GGA-PBE run on Al₃Cr₂Si (space group Fd3̄m) (remark: another spin order may be lower) finished: net moment per formula unit = 3.34 μB